DFT results

Within r2SCAN+SOC, SrCa2Bi2 [P-3m1] is found to have a volume of the conventional unit cell of 190.5 Å³ and a number of formula units Z of 1.
Cd2ZnTe3 [I-4m2] was studied in Stillinger-Weber (force field), where its conventional cell volume equals 383.9 Å³ and its number of formula units Z equals 2.
Ti2InTe4 [#10] was studied in MACE-MPA-0 (machine-learned potential), where its unit cell volume (Z = 1) equals 217.9 Å³.
RuNi2Al3 [#123] was studied in MS1, where its conventional cell volume (6 atoms) equals 73.98 Å³.
YbCrMnBi2 [P3m1] was studied in PET-OMat-S (machine-learned potential) (remark: doubtful: it relaxed to a cell whose proportions differ from the given one's by over 8%), where its cell volume equals 132.5 Å³ and its number of formula units Z equals 1.
Within r2SCAN, NiCr2Se3S [#8] is found to have a volume of the unit cell (Z = 2) of 252.8 Å³ and a volume per atom of 18.06 Å³.
breithauptite (NiSb) [#194] was studied in MACE-MPA-0 (machine-learned potential), where its unit cell volume (4 atoms) equals 71.00 Å³.
Within r2SCAN+rVV10, SrCrO3 [#123] is found to have a cell volume of 109.9 Å³, a number of formula units Z of 2 and a volume per atom of 10.99 Å³.
Within r2SCAN+D3(BJ), TaPtS4 [#10] is found to have a volume of the conventional unit cell (6 atoms) of 119.2 Å³.
BiSeBr [#11] was studied in r2SCAN+D3(BJ), where its unit-cell volume equals 192.2 Å³ and its number of formula units Z equals 2.
Mg2Ga6Ge [#71] was studied in r2SCAN, where its conventional cell volume equals 329.8 Å³ and its number of atoms in the cell equals 18.
Within MACE-MPA-0 (machine-learned potential), TaV3Mn4Co8 [Pm-3m] is found to have a conventional cell volume of 198.2 Å³ and a number of atoms in the cell of 16.
Within r2SCAN+D3(BJ), Ta2ReS4Se2 [#156] is found to have a unit cell volume of 181.6 Å³ and a number of formula units Z of 1.
Cu2ZnGeTe2S2 [#31] was studied in r2SCAN+rVV10, where its unit cell volume equals 356.6 Å³ and its number of formula units Z equals 2.
Within r2SCAN+rVV10, KTmSe2 [#166] is found to have a cell volume V (hexagonal axes, 12 atoms) of 331.4 Å³ and a volume per atom of 27.62 Å³.
Within PET-OMat-S (machine-learned potential), HfAgCu [#129] is found to have a unit cell volume (6 atoms) of 102.0 Å³ and a volume per atom of 17.00 Å³.
RhRuF6 [R-3] was studied in r2SCAN, where its volume of the conventional unit cell (hexagonal axes, 24 atoms) equals 288.0 Å³.
Sr4TaO6 [#167] was studied in r2SCAN, where its unit cell volume (hexagonal axes) equals 1016 Å³ and its number of atoms in the cell equals 66.
Ba2Pr2Co4O11 [#10] was studied in r2SCAN+U, where its unit cell volume equals 239.8 Å³ and its number of atoms in the cell equals 19.
Within HSE06, SrLaFeSnO6 [#7] is found to have a volume of the unit cell of 254.2 Å³, a number of formula units Z of 2 and a volume per atom of 12.71 Å³.
Within r2SCAN+rVV10, ZrIBr [P-3m1] is found to have a conventional cell volume of 166.9 Å³ and a number of atoms in the cell of 6.
Within PBE, RuCu2 [#225] is found to have a unit-cell volume (12 atoms) of 189.8 Å³.
ordered Ba0.75Ca0.25S [#65] was studied in r2SCAN+D3(BJ)+SOC, where its unit cell volume equals 482.7 Å³ and its number of atoms in the cell equals 16.
Nb3Ag2 [#194] was studied in HISS, where its volume of the conventional unit cell (10 atoms) equals 204.2 Å³.
BaMnNpO5 [#15] was studied in r2SCAN+U, where its cell volume equals 534.4 Å³ and its number of formula units Z equals 4.
Sr2AgAuBi2 [#115] was studied in AM05, where its unit cell volume (6 atoms) equals 179.6 Å³.
Rb3TlAc2O6 [C2/m] was studied in r2SCAN, where its unit cell volume equals 476.4 Å³ and its number of formula units Z equals 2.
B2 ScAl [#221] was studied in PBEsol, where its unit-cell volume equals 37.42 Å³, its number of atoms in the cell equals 2 and its volume per atom equals 18.71 Å³.
Ba3Dy2P4S16 [#60] was studied in rev-vdW-DF2, where its unit-cell volume (100 atoms) equals 2453 Å³.
Sn3GeO8 [#115] was studied in r2SCAN+D3(BJ)-ATM, where its cell volume V equals 153.0 Å³ and its number of formula units Z equals 1.
Within AM05, LaTaO4 [P-4m2] is found to have a unit cell volume (6 atoms) of 74.02 Å³.
Within r2SCAN, Na2Ti4O9 [#12] is found to have a unit cell volume of 1093 Å³, a number of atoms in the cell of 90 and a volume per atom of 12.14 Å³.